First-principles data

Task: estimate the r²SCAN result for MgHgTe2 (space group P-4m2).
Answer: macroscopic Grüneisen parameter at 300 K 0.603, Cp(300 K) 96.28 J/(mol K) and S(298.15 K) 183.64 J/(mol K)